Calculated properties

- wurtzite-derived Mg2PN3, at 600 K: r²SCAN frequency below which heat is carried (50%) 113 cm-1, frequency below which heat is carried (90%) 321 cm-1
- Li4Be3(PO4)3Br [P-43n], at 600 K: r²SCAN frequency below which heat is carried (50%) 55 cm-1, frequency below which heat is carried (90%) 217 cm-1
- NbCrSe4S [#11], at 300 K: r2SCAN+rVV10 frequency below which heat is carried (50%) 52 cm-1, frequency below which heat is carried (90%) 119 cm-1
- Mn2Ge3O8 [#12], at 300 K: r2SCAN+U frequency below which heat is carried (50%) 77 cm-1, frequency below which heat is carried (90%) 183 cm-1
- potassium tetrafluorozincate [#139], at 300 K: r²SCAN frequency below which heat is carried (50%) 62 cm-1, frequency below which heat is carried (90%) 240 cm-1
- In8As7P [F-43m], at 300 K: r2SCAN+rVV10 frequency below which heat is carried (50%) 31 cm-1, frequency below which heat is carried (90%) 60 cm-1
- ordered BaAgAs0.5P0.5 [#187], at 600 K: r2SCAN+rVV10 frequency below which heat is carried (50%) 49 cm-1, frequency below which heat is carried (90%) 93 cm-1
- K2Se3 [Cmc21], at 300 K: r2SCAN+rVV10 frequency below which heat is carried (50%) 32 cm-1, frequency below which heat is carried (90%) 71 cm-1
- Cr [Im-3m], at 600 K: r²SCAN frequency below which heat is carried (50%) 187 cm-1, frequency below which heat is carried (90%) 258 cm-1
- Be2BaN2 [#140], at 300 K: r²SCAN frequency below which heat is carried (50%) 269 cm-1, frequency below which heat is carried (90%) 540 cm-1
- Sr2Cu(PO4)2 [C2/m], at 300 K: r²SCAN frequency below which heat is carried (50%) 64 cm-1, frequency below which heat is carried (90%) 195 cm-1
- Re2GdBa3O9 [#194], at 300 K: r²SCAN frequency below which heat is carried (50%) 49 cm-1, frequency below which heat is carried (90%) 239 cm-1
- Eu2GeOsO8 [#5], at 600 K: r²SCAN frequency below which heat is carried (50%) 53 cm-1, frequency below which heat is carried (90%) 133 cm-1
- CrSbO5 [C2/c], at 300 K: r2SCAN+U frequency below which heat is carried (50%) 63 cm-1, frequency below which heat is carried (90%) 150 cm-1
- AgInS2 [R-3m], at 300 K: r²SCAN frequency below which heat is carried (50%) 59 cm-1, frequency below which heat is carried (90%) 155 cm-1
- Ca2NiTe4O10Cl2 [P-1], at 300 K: r2SCAN+U frequency below which heat is carried (50%) 47 cm-1, frequency below which heat is carried (90%) 282 cm-1